Computed values

Y2AsN in P4/mmm, No. 123 by r²SCAN => volume per atom 20.0 Å³/atom
Pr3AsS5Cl2 in Cc, No. 9 by r²SCAN => effective mass of electrons 1.80 m₀
SrNi3B in Imma, No. 74 by PBEsol+SOC => electronic density of states near the Fermi level (within about 0.2 eV) 0.445 states/eV per atom
Ba2AgAuO4 in C2/m, +3.38% shear strain between [100] and [001] by HSE => calculated direct gap Eg,dir 2.314 eV, strain energy Es 2.101 meV atom⁻¹, shear component of the stress tensor 1.106 GPa